According to r2SCAN+rVV10, TiAl(101)/BeAl2O4(101) (remark: this method failed a lab check: a work of adhesion's change between two substrates) has an ideal work of separation of 2.03 J m-2, an effective work of adhesion min(W_sep, 2γ_metal) of 2.03 J m-2 and a Young's contact angle of 90 °.